Calculated properties

At the r2SCAN level, W₂TiC₂ (R3̄m, #166) shows an incompressibility of 313 GPa.
At the r2SCAN level, BaP₃ (C2/m, #12) shows an incompressibility of 46 GPa.
According to r2SCAN, Rh₂ScCa (P4/mmm, #123) has an incompressibility of 102 GPa.
At the r2SCAN level, CuPdRhHf (Pmmm, #47) shows an incompressibility of 196 GPa.
At the r2SCAN+rVV10 level, Cs4MgCl6 (R-3c) shows an incompressibility of 18 GPa.
At the r2SCAN level, V6RuGa (Pm-3) shows an incompressibility of 212 GPa.
At the r2SCAN level, Nb3Ru2Au (P4/mmm) shows an incompressibility of 216 GPa.
According to r2SCAN, Ti₂Zn₂CaO₇ (Imm2, #44) has an incompressibility of 115 GPa.